Simulation summary

formula & space group & system & functional & remark & result \\
\hline
ZrGd2O5 & Cmcm, no. 63 & (001) surface, top layer Gd, then O, from the bulk band edges & HSE06 & - & surface ionization potential 4.87 eV \\
Ga8Te3Se5 & - & nanosheet & r2SCAN & doubtful & ionization potential 5.82 eV \\
CeCs2Cl6 & Fm-3m, no. 225 & (111) surface, 12.2 Å film & HLE16 & - & surface ionization potential 8.68 eV \\
zincochromite (Cr2ZnO4) & - & (311) surface, top layer a half layer of Cr, then 3 O, from the bulk band edges & HSE06 & - & surface ionization potential 6.77 eV \\